Computed values

compound	symmetry	method	result
F<sub>6</sub>SnZr	No. 225	r2SCAN	electrons per atom (filled shells, F 2p) 5.6; band centre from the valence band top (filled shells, F 2p) -3.89 eV
PtSnYb	No. 189	r2SCAN	electrons per atom (filled shells, Sn 5s) 1.2; band centre from the Fermi level (filled shells, Sn 5s) -7.85 eV; electrons per atom (filled shells, Sn 5p) 2.7; band centre from the Fermi level (filled shells, Sn 5p) -3.19 eV
F<sub>5</sub>Fr<sub>2</sub>OTlZr	No. 107	r2SCAN	electrons per atom (filled shells, Tl 6s) 1.9; band centre from the valence band top (filled shells, Tl 6s) -2.65 eV; electrons per atom (filled shells, Tl 6p) 0.5; band centre from the valence band top (filled shells, Tl 6p) -3.74 eV; electrons per atom (filled shells, Zr 4d) 1.7; band centre from the valence band top (filled shells, Zr 4d) -3.60 eV
La6FeNi2	P21/c	r2SCAN	electrons per atom (filled shells, La 5d) 2.3; band centre from the Fermi level (filled shells, La 5d) -1.48 eV; electrons per atom (filled shells, La 4f) 0.2; band centre from the Fermi level (filled shells, La 4f) -1.28 eV; electrons per atom (filled shells, Fe 3d) 7.0; band centre from the Fermi level (filled shells, Fe 3d) -1.42 eV
Co<sub>3</sub>Zr<sub>4</sub>	No. 12	r2SCAN	electrons per atom (filled shells, Zr 4d) 3.1; band centre from the Fermi level (filled shells, Zr 4d) -2.07 eV; electrons per atom (filled shells, Co 3d) 7.9; band centre from the Fermi level (filled shells, Co 3d) -2.03 eV
BaMgO<sub>7</sub>Te<sub>2</sub>	No. 40	r2SCAN	electrons per atom (filled shells, Ba 5p) 5.9; band centre from the valence band top (filled shells, Ba 5p) -10.23 eV; electrons per atom (filled shells, Te 5s) 1.0; band centre from the valence band top (filled shells, Te 5s) -8.80 eV; electrons per atom (filled shells, Te 5p) 1.6; band centre from the valence band top (filled shells, Te 5p) -4.73 eV
ZnFe3O(PO4)3	P21/m	r2SCAN+U	electrons per atom (filled shells, O 2p) 5.1; band centre from the valence band top (filled shells, O 2p) -3.30 eV
Hg<sub>5</sub>Na	No. 65	r2SCAN	electrons per atom (filled shells, Hg 5d) 10; band centre from the Fermi level (filled shells, Hg 5d) -7.26 eV
BiC<sub>2</sub>SbTi<sub>4</sub>	No. 187	r2SCAN	electrons per atom (filled shells, Bi 6p) 3.5; band centre from the Fermi level (filled shells, Bi 6p) -3.91 eV; electrons per atom (filled shells, Sb 5s) 1.6; band centre from the Fermi level (filled shells, Sb 5s) -10.02 eV; electrons per atom (filled shells, Sb 5p) 3.6; band centre from the Fermi level (filled shells, Sb 5p) -3.79 eV
full-Heusler Fe<sub>2</sub>SbTi	-	r2SCAN	electrons per atom (filled shells, Fe 3d) 7.1; band centre from the Fermi level (filled shells, Fe 3d) -2.00 eV; electrons per atom (filled shells, Ti 3d) 3.0; band centre from the Fermi level (filled shells, Ti 3d) -2.25 eV; electrons per atom (filled shells, Sb 5s) 1.5; band centre from the Fermi level (filled shells, Sb 5s) -11.42 eV
Na2BiInI6	R3	r2SCAN+rVV10	electrons per atom (filled shells, Bi 6s) 2.0; band centre from the valence band top (filled shells, Bi 6s) -11.16 eV; electrons per atom (filled shells, Bi 6p) 2.3; electrons per atom (filled shells, In 5s) 1.9; band centre from the valence band top (filled shells, In 5s) -3.00 eV; electrons per atom (filled shells, In 5p) 1.0
La<sub>4</sub>Rh<sub>2</sub>Sn	No. 9	r2SCAN	electrons per atom (filled shells, Sn 5s) 1.4; band centre from the Fermi level (filled shells, Sn 5s) -7.26 eV; electrons per atom (filled shells, Sn 5p) 2.9; band centre from the Fermi level (filled shells, Sn 5p) -1.86 eV
AgLa<sub>3</sub>Se<sub>7</sub>Si	No. 173	r2SCAN	electrons per atom (filled shells, Se 4p) 4.6; band centre from the valence band top (filled shells, Se 4p) -2.09 eV
KCeI4	C2/m	r2SCAN+rVV10	electrons per atom (filled shells, K 3p) 6.0; band centre from the valence band top (filled shells, K 3p) -13.61 eV; electrons per atom (filled shells, Ce 5d) 1.7; electrons per atom (filled shells, Ce 4f) 1.2; band centre from the valence band top (filled shells, Ce 4f) -0.19 eV; electrons per atom (filled shells, I 5p) 5.4
CoNiP<sub>2</sub>Sc	No. 119	r2SCAN	electrons per atom (filled shells, Sc 3d) 2.0; band centre from the Fermi level (filled shells, Sc 3d) -3.17 eV; electrons per atom (filled shells, Co 3d) 8.0; band centre from the Fermi level (filled shells, Co 3d) -2.73 eV; electrons per atom (filled shells, Ni 3d) 8.9; band centre from the Fermi level (filled shells, Ni 3d) -3.22 eV
K3Mn2Cl2F5	I4/mmm	r2SCAN+U	electrons per atom (filled shells, F 2p) 5.8; band centre from the valence band top (filled shells, F 2p) -3.93 eV
ErFe4Ge2	#58	r2SCAN	electrons per atom (filled shells, Ge 4p) 3.3; band centre from the Fermi level (filled shells, Ge 4p) -3.53 eV
BaNd2Ti3O10	Cmcm	r2SCAN	electrons per atom (filled shells, O 2p) 4.9; band centre from the valence band top (filled shells, O 2p) -2.13 eV
Mo<sub>14</sub>VW	No. 65	r2SCAN	electrons per atom (filled shells, V 3d) 3.8; band centre from the Fermi level (filled shells, V 3d) -1.95 eV; electrons per atom (filled shells, W 5d) 4.8; band centre from the Fermi level (filled shells, W 5d) -2.99 eV; electrons per atom (filled shells, Mo 4d) 5.2; band centre from the Fermi level (filled shells, Mo 4d) -2.90 eV
AsIrS	No. 31	r2SCAN	electrons per atom (filled shells, Ir 5d) 7.9; band centre from the valence band top (filled shells, Ir 5d) -3.10 eV; electrons per atom (filled shells, As 4s) 1.6; band centre from the valence band top (filled shells, As 4s) -11.40 eV; electrons per atom (filled shells, As 4p) 3.2; band centre from the valence band top (filled shells, As 4p) -4.14 eV
Ba3(BO3)(PO4)	P63mc	r2SCAN	electrons per atom (filled shells, O 2p) 5.2; band centre from the valence band top (filled shells, O 2p) -2.63 eV
TiTaSn	I4/mmm	r2SCAN	electrons per atom (filled shells, Sn 5p) 3.1; band centre from the Fermi level (filled shells, Sn 5p) -2.91 eV
Cu<sub>14</sub>GeZn	No. 38	r2SCAN	electrons per atom (filled shells, Ge 4p) 3.6; band centre from the Fermi level (filled shells, Ge 4p) -4.63 eV
AuMg<sub>2</sub>Ni	No. 123	r2SCAN	electrons per atom (filled shells, Ni 3d) 9.1; band centre from the Fermi level (filled shells, Ni 3d) -1.41 eV; electrons per atom (filled shells, Au 5d) 9.8; band centre from the Fermi level (filled shells, Au 5d) -5.41 eV